Calculated properties

Calculations on Zn2PdF8 [C2/m] with DFT-r2SCAN yield an EFG Vzz (Zn) of -2.93 ×10²¹ V/m², an EFG asymmetry parameter η at the Zn site of 0.29, a magnitude of CQ(Zn) of 8.65 MHz and a highest nuclear quadrupole resonance frequency of zinc of 2.55 MHz.
Calculations on La5Ge3 [P63/mcm] with DFT-r2SCAN yield a V/N of 30.7 Å³/atom.
Calculations on Nb3BrCl7 [Cm] with r2SCAN+rVV10 yield a NN Nb–Cl separation of 2.43 angstrom and a NN Nb–Br separation of 2.57 angstrom.
Calculations on Au3KSi2 [C2/m] with DFT-r2SCAN yield a bulk resistivity times mean free path along the axis where the product is largest of 125 ×10⁻¹⁶ Ω m².
Calculations on Sc16GdBa15O40 [Pm] with DFT-r2SCAN yield a ΔEf of -3.42 eV per atom.
With DFT-r2SCAN, we obtain for ordered YMg0.5Zn0.5 [P4/mmm] a spontaneous magnetization of 0.053 T and a spin polarization at the Fermi level of 17 %.
With DFT-r2SCAN, we obtain for PdTi2C [R3m] an avg. Bader vol. (Ti) of 9.4 Å³, an avg. Bader vol. (Pd) of 21.0 Å³ and an avg. Bader vol. (C) of 12.6 Å³.
Calculations on n-type conduction in AuNaO2 [Cmcm] with HSE06 + SOC yield a peak relaxation-time-normalized power factor at 300 K of 11 ×10¹⁰ W/(m K² s), a peak relaxation-time-normalized power factor at 600 K of 30 ×10¹⁰ W/(m K² s) and a peak relaxation-time-normalized power factor at 900 K of 54 ×10¹⁰ W/(m K² s).
With r2SCAN+SOC, we obtain for Hf incorporated on the Ti sublattice in In5Ti2 [P4/mbm] (on 1 of 8 sublattice sites) a density of states N(E) averaged over approximately EF ± 0.4 eV of 0.616 states/eV per atom.
With r2SCAN+SOC, we obtain for the neutral Sr vacancy in Au4Pd2Sr [I4/mmm] (28 atoms per supercell) a density of states N(E) averaged over approximately EF ± 0.4 eV of 0.428 states/eV per atom.
With DFT-r2SCAN, we obtain for In2Mg4N [I41/amd] a largest phonon frequency in the Brillouin zone of 527 cm-1, an average phonon frequency of 215 cm-1, an equivalent Debye temperature for the first phonon frequency moment of 412 K, a largest frequency gap in the phonon band structure of 73 cm-1, a phonon zero-point energy EZP of 39.9 meV/atom and a specific heat at constant volume at 298 K of 0.460 J g⁻¹ K⁻¹.
Calculations on CuFeCrO4 [P4122] with r2SCAN+U yield an avg. Bader vol. (Cu) of 10.9 Å³, an avg. Bader vol. (Fe) of 7.5 Å³, an avg. Bader vol. (Cr) of 7.5 Å³ and an avg. Bader vol. (O) of 11.7 Å³.
With DFT-r2SCAN, we obtain for AgPdRh2Sc4 [R-3m] an EFG Vzz (Rh) of -0.54 ×10²¹ V/m², an EFG asymmetry parameter η at the Rh site of 0.00, an EFG Vzz (Pd) of 0.67 ×10²¹ V/m², an EFG asymmetry parameter η at the Pd site of 0.00, a magnitude of CQ(Pd) of 10.6 MHz and a highest nuclear quadrupole resonance frequency of palladium of 3.19 MHz.
Calculations on ZnGa2Te2S2 [P1] with r2SCAN+rVV10 yield an elastic modulus c24 of -12.5 GPa, an elastic modulus c25 of 1.3 GPa, an elastic modulus c26 of 0.7 GPa, an elastic modulus c34 of -11.7 GPa, an elastic modulus c35 of -1.2 GPa and an elastic modulus c36 of -0.3 GPa.
Calculations on Co3Mg2P [P63/mmc] with DFT-r2SCAN yield an optical dielectric constant (real part, 633 nm) of 1.7 and an absorptive part ε2 of the complex permittivity for 633 nm light of 20.
Calculations on RuIr8 [I4/mmm] with DFT-r2SCAN yield a V/N of 14.2 Å³/atom.
Calculations on P4/mmm NbRu(101) on I4/mmm NbGa3(112), fit 2 with r2SCAN+rVV10 yield an interfacial work of separation of 3.73 J/m^2, a smallest cross-interface atomic separation of 2.61 angstrom and a ΔΦ (NbRu relative to NbGa3) of 0.0764 eV.
With DFT-HSE06, we obtain for SnTiSr2O6 [C2/m] an ε∞ of 4.26, a refraction index of 2.06, a birefringence δ of 0.011, an electronic zero-frequency reflectivity R(0) of 0.120 and an electronic dipole polarizability of 15.6 Å³ per formula unit.
Calculations on Ga2SiO4F2 [Pnma] with DFT-r2SCAN yield an effective mass of electrons along the crystallographic b axis of 0.40 m_e, an electron effective mass along a of 0.41 m_e and an electron effective mass me* along the c direction of 0.42 m_e.
With r2SCAN+rVV10, we obtain for ordered Ba0.5Sr0.5S [P63/mmc] a rigidity modulus of 28.6 GPa, a modulus of elasticity of 72.0 GPa, a Poisson's ratio of 0.26, a crystal density of 4.06 g/cm^3, a B of 49.2 GPa and an AU of 0.14.
Calculations on La4BaSi3O13 [P63] with DFT-r2SCAN (remark: signs depend on the cell's orientation) yield a second-order nonlinear coefficient d33 of -0.21 pm/V and a second-order nonlinear coefficient d31 of 0.06 pm/V.
With DFT-HSE06, we obtain for La on Hf's site next to Zr on Hf's site in HfO2 [Pca21] (remark: the host may rearrange around La_Hf–Zr_Hf(+1)) a (+/0) donor level above the valence band of 0.57 eV and a (+/0) donor level below the conduction band of 5.52 eV.
Calculations on VTiN [P21/c] with DFT-r2SCAN yield an Im ε_inter at ħω = 3 eV of 17 and an Im ε_inter at ħω = 5 eV of 8.1.
Calculations on Cs2PdAs2 [Cmcm] with r2SCAN+rVV10 yield a rigidity modulus of 10.4 GPa, a modulus of elasticity of 27.2 GPa, a Poisson's ratio of 0.30, a crystal density of 5.23 g/cm^3, a B of 22.5 GPa and an AU of 0.93.